Computed values

[r²SCAN] YSc₃ (space group Imm2): L* = 79, CIELAB a* = 0.00, CIE 1976 b* coordinate = -3, colour coordinate C* (CIELAB) = 3
[r2SCAN+rVV10] PdAlTe₂ (space group R3m): L* = 55, CIELAB a* = 5, CIE 1976 b* coordinate = -12, colour coordinate C* (CIELAB) = 13
[r²SCAN] V4W3Mo (space group Pmmm): L* = 80, CIELAB a* = 0.00, CIE 1976 b* coordinate = 1, colour coordinate C* (CIELAB) = 1
[r²SCAN] Ba₂MgPt₄In₃ (space group P4̄m2): L* = 80, CIELAB a* = 0.00, CIE 1976 b* coordinate = 16, colour coordinate C* (CIELAB) = 16
[r²SCAN] IrPd₂Ga₈ (space group C2/m): L* = 81, CIELAB a* = 1, CIE 1976 b* coordinate = 3, colour coordinate C* (CIELAB) = 3
[r²SCAN] TiNbCP (space group P6̄m2): L* = 77, CIELAB a* = 0.00, CIE 1976 b* coordinate = 4, colour coordinate C* (CIELAB) = 4
[r²SCAN] SmPd₂Al₃ (space group P6/mmm): L* = 69, CIELAB a* = 9, CIE 1976 b* coordinate = -2, colour coordinate C* (CIELAB) = 9
[r2SCAN+rVV10] In₃Te (space group R3̄m): L* = 87, CIELAB a* = -1, CIE 1976 b* coordinate = 0.00, colour coordinate C* (CIELAB) = 1
[r²SCAN] L21 Ru₂HfAl: L* = 75, CIELAB a* = -10, CIE 1976 b* coordinate = 14, colour coordinate C* (CIELAB) = 17
[r²SCAN] Mg₂SbN (space group P6₃/mmc): L* = 78, CIELAB a* = -7, CIE 1976 b* coordinate = 10, colour coordinate C* (CIELAB) = 12
[r2SCAN+rVV10] BaAl₂Sb₂ (space group R3̄m): L* = 71, CIELAB a* = -1, CIE 1976 b* coordinate = -4, colour coordinate C* (CIELAB) = 4
[r²SCAN] Ag₄Sn (space group I4/m): L* = 87, CIELAB a* = 2, CIE 1976 b* coordinate = 1, colour coordinate C* (CIELAB) = 2
[r²SCAN] La₃Ni₄Zn₄ (space group Immm): L* = 82, CIELAB a* = 0.00, CIE 1976 b* coordinate = 2, colour coordinate C* (CIELAB) = 2
[r²SCAN] ZrV₆P₄ (space group P6̄m2): L* = 79, CIELAB a* = 1, CIE 1976 b* coordinate = 2, colour coordinate C* (CIELAB) = 2
[r²SCAN] Mg₃RhCu₂ (space group P3̄m1): L* = 84, CIELAB a* = -5, CIE 1976 b* coordinate = 0.00, colour coordinate C* (CIELAB) = 5
[r²SCAN] UPt₃ (space group P6₃/mmc): L* = 76, CIELAB a* = -2, CIE 1976 b* coordinate = 1, colour coordinate C* (CIELAB) = 2
[r²SCAN] Y₂PdPt (space group P4/mmm): L* = 74, CIELAB a* = 0.00, CIE 1976 b* coordinate = 13, colour coordinate C* (CIELAB) = 13
[r²SCAN] SrLa₂YS₄ (space group P2/m): L* = 58, CIELAB a* = 5, CIE 1976 b* coordinate = 29, colour coordinate C* (CIELAB) = 29
[r2SCAN+rVV10] BiSb₂ (space group P3̄m1): L* = 90, CIELAB a* = -3, CIE 1976 b* coordinate = -2, colour coordinate C* (CIELAB) = 4
[r²SCAN] LaRh2B2N (space group I4/mmm): L* = 75, CIELAB a* = -1, CIE 1976 b* coordinate = -1, colour coordinate C* (CIELAB) = 1
[r²SCAN] MgTiNi2Sn2 (space group R3m): L* = 76, CIELAB a* = 1, CIE 1976 b* coordinate = -2, colour coordinate C* (CIELAB) = 2
[r²SCAN] Ba₃Ag₂Ga₂ (space group C2/m): L* = 74, CIELAB a* = 2, CIE 1976 b* coordinate = 8, colour coordinate C* (CIELAB) = 8
[r²SCAN] Ru₂MoGa (space group Fm3̄m): L* = 81, CIELAB a* = 0.00, CIE 1976 b* coordinate = -4, colour coordinate C* (CIELAB) = 4
[r²SCAN] MgNiZn (space group Imma): L* = 77, CIELAB a* = 6, CIE 1976 b* coordinate = -4, colour coordinate C* (CIELAB) = 7